Computed values

[PET-OMAD-S (machine-learned potential)] GaAlP2 (I-42d): energy relative to the P-4m2 structure = -0.03 meV/atom